Simulation summary

Within HSE06+D3(BJ), FePtSe in P-3m1 is found to have a calculated band gap of 0.00 eV.
Within DFT (PBEsol), Hg₂PbSTe₂ in Imm2 (with the lattice vectors of PbCd₂STe₂) is found to have a calculated band gap of 0.44 eV.
Within HSE06 hybrid DFT, Pt₂TiSSe₅ in P3m1 (remark: doubtful) is found to have a calculated band gap of 0.31 eV.
Within HSE06 hybrid DFT, Ni₃Pt₄W₂ in C2/m (uniaxially strained by -1.2% along [100]) is found to have a calculated band gap of 0.00 eV.
Ba₂PO₄Br in P2₁/c was studied in r2SCAN meta-GGA, where its calculated band gap equals 5.04 eV.
ordered Si₀.₅Ge₀.₅ in P6̄m2 (under biaxial strain of -1.5% in the (101̄0) plane) was studied in HSE06 hybrid DFT, where its calculated band gap equals 0.93 eV. Experiment gives Si0.5Ge0.5 (alloy, amorphous) an optical gap of 1.45 eV (film, hydrogenated a-Si,Ge:H, about 50 at.% Ge, glow discharge, Tauc plot).
Within HSE06 hybrid DFT, AgTa₂ in Fmmm is found to have a calculated band gap of 0.00 eV.
Within r2SCAN meta-GGA, Pt₆Ni₅P in Immm is found to have a calculated band gap of 0.00 eV.
AuRbTe in P6₃/mmc was studied in r2SCAN+rVV10, where its calculated band gap equals 0.00 eV.
A15 Cr₃Si was studied in DFT (PBEsol), where its calculated band gap equals 0.00 eV. Experimentally, Cr3Si (Pm-3n) has a band gap of 0 eV (A15, metallic, no gap).
Pt₂NiTi₃ in Cmmm was studied in r2SCAN meta-GGA, where its calculated band gap equals 0.00 eV.
Cd₃TeS₂ in C2 was studied in HSE06 hybrid DFT (remark: doubtful), where its calculated band gap equals 1.22 eV.